First-principles data

According to MS-PBEl, Mg2RuGa3 (#166) (-2% biaxial strain in the (0001) plane) has a density of states within about 0.2 eV of the Fermi level of 0.355 states/eV per atom, an energy relative to the unstrained cell of 9.638 meV/atom and a mean in-plane stress, positive in tension of -4.961 GPa. At the a search for hops corrected in HSE06 (with a learned potential, which alone relaxed some or all structures) level, FeAlTiO5 (#36) shows a migration barrier for interstitial Cu along the easiest path, by HSE06 of 0.914 eV. At the r2SCAN level, TaFeZn (#166) shows a states at the Fermi level of 0.48 per eV per atom. According to r2SCAN with HSE06 band edges, chlorine at the oxygen position in tetragonal YTaO4 (#88) (remark: further charges may be stable) has a unpaired electrons (charge +1) of 0.00 and a unpaired electrons (charge 0) of 1. At the r2SCAN level, Hf5Fe4In (#123) shows a field gradient Vzz (In) of -3.72 ×10²¹ V/m², a field gradient's asymmetry (In) of 0.14, a quadrupole coupling size (In) of 69.4 MHz and a highest NQR line (In) of 11.6 MHz. According to r2SCAN+U, K2Mn7Fe4O20(OH)2 (#8) has a magnetic moment of 0.30 μB/atom. According to HSE06 with r2SCAN's spin-orbit shift, a PbBi2Te4/ZrSe2 van der Waals heterostructure has a computed lower sheet's gap of 1.08 eV. At the r2SCAN level, NiCoSe4 (#14) shows a states at the Fermi level per eV per atom of its element (Ni 3d) of 0.13, a states at the Fermi level per eV per atom of its element (Co 3d) of 0.50 and a states at the Fermi level per eV per atom of its element (Se 4p) of 0.17. According to r2SCAN, HfZrAu (#107) has a bulk modulus of 133 GPa. According to r2SCAN, Ca5TaN5 (Pbcm) has a vibrational free energy (50 K) of 58 meV/atom, a vibrational free energy (100 K) of 57 meV/atom, a vibrational free energy (200 K) of 47 meV/atom, a vibrational free energy (298 K) of 28 meV/atom, a vibrational free energy (600 K) of -65 meV/atom and a vibrational free energy (1000 K) of -246 meV/atom. According to r2SCAN+rVV10, La6PSe5 (#12) has a band centre from the Fermi level (filled shells, Se 4p) of -4.37 eV. According to r2SCAN+rVV10, Sb–Se glass (58 at.% Sb and 42 at.% Se) (remark: a learned potential made the glass; its conductivities tend to be high) has a Cahill-Pohl minimum thermal conductivity at 300 K of 0.28 W/(m K), a Cahill-Pohl minimum thermal conductivity at high temperature of 0.29 W/(m K), a longitudinal speed of sound of 2.41 km/s and a transverse speed of sound of 1.33 km/s. According to PET-OMat-S (machine-learned potential), W2Ru7Co (#156) (+2.25% shear strain between [1-100] and [0001]) has an energy relative to the unstrained cell of 2.624 meV/atom and a shear stress of 2.608 GPa. At the PBEsol level, LaIrH6 (#166) shows a static dielectric constant of 27.5. At the HSE06 + SOC level, valence-band holes in KLi2BO3 (#62) (remark: The holes are so heavy that they may hop rather than move in bands, which the calculation assumes) shows a Seebeck coefficient at 600 K (doping 1e+18 per cm³) of 818 μV/K, a Seebeck coefficient at 600 K (doping 1e+19 per cm³) of 619 μV/K, a Seebeck coefficient at 600 K (doping 1e+20 per cm³) of 421 μV/K and a Seebeck coefficient at 600 K (doping 1e+21 per cm³) of 219 μV/K. At the r2SCAN level, Sr2PtH6 (Cmce) (at 300 K) shows a lattice thermal conductivity (a) of 2.5 W/(m K), a lattice thermal conductivity (b) of 2.3 W/(m K) and a lattice thermal conductivity (c) of 2.5 W/(m K). At the r2SCAN level, Ni9Cu2Ga (#123) shows an elastic constant (C11) of 265 GPa, an elastic constant (C12) of 174 GPa, an elastic constant (C13) of 174 GPa, an elastic constant (C33) of 265 GPa, an elastic constant (C44) of 125 GPa and an elastic constant (C66) of 128 GPa. According to r2SCAN, Hf3TiC4 (#221) has a magnetic moment of 0.00 μB/atom. At the r2SCAN+U level, Nb2WO7F (#65) shows a states at the Fermi level per eV per atom of its element (Nb 4d) of 0.57, a states at the Fermi level per eV per atom of its element (W 5d) of 0.41, a states at the Fermi level per eV per atom of its element (O 2p) of 0.033 and a states at the Fermi level per eV per atom of its element (F 2p) of 0.009. According to PBEsol, Ta3Re4Si (#47) has a computed band gap of 0.00 eV. At the r2SCAN level, the LiCaCuSiS4 (112) surface (#82) shows a surface energy of 0.55 J/m2. According to r2SCAN+U, Ra2CrPaO6 (Fm-3m) has a magnetic moment of 0.00 μB/atom. At the TM level, Zn2Sc2Zr (#139) shows a volume of 19.4 Å³/atom. At the r2SCAN level, Nb3Cr3C (Fd-3m) (remark: without LO-TO splitting) shows a highest zone-center phonon of 677 cm-1.